Simulation summary

Formula & Symmetry & Case & Theory & Remark & Result \\
\hline
Al3O3N & R-3m, No. 166 & - & the RPA on formation and cohesion (on r²SCAN's orbitals) & - & RPA cohesive energy 5.95 eV atom⁻¹; RPA formation energy -2.84 eV atom⁻¹ \\
Li7O2Cl3 & I4/mmm, No. 139 & under 6 GPa pressure & r2SCAN & - & min. optical phonon freq. at Γ (imag. as negative) 118.1 cm⁻¹; ε_∞ (isotropic average) 3.007; mean long-wavelength refractive index 1.734; linear birefringence (e-ray index minus o-ray index) -0.003 \\
RuIrGa2 & P4/mmm, No. 123 & - & PET-OMAD-S (machine-learned potential) & - & V/N 13.5 Å³ per atom \\
Rb2RaCd2O4 & C2/m, No. 12 & - & r2SCAN & - & calculated bandgap 1.59 eV \\
InSnCrF6 & P3, No. 143 & 2D sheet, number of layers: 2 & r²SCAN+rVV10 & doubtful & VBM depth below vacuum 7.86 eV \\
alpha-SnSe & Pnma & As on Se's site, in the growth that favours it most & r²SCAN+rVV10 with HSE06 band edges & - & defect formation enthalpy with the Fermi energy at midgap 0.38 eV \\
SrCaSi & Pnma, No. 62 & free carriers (electrons) & HSE06 + spin-orbit coupling & - & maximum PF/τ at 300 K 6.8 ×10¹⁰ W/(m K² s); maximum PF/τ at 600 K 22 ×10¹⁰ W/(m K² s); maximum PF/τ at 900 K 38 ×10¹⁰ W/(m K² s) \\
Sr2IrO3 & Immm, No. 71 & - & r2SCAN & - & V_zz(Sr) -0.21 ×10²¹ V/m²; η_Q(Sr) 0.87; magnitude of the Sr quadrupole coupling constant 1.55 MHz; highest NQR transition frequency for Sr 0.242 MHz \\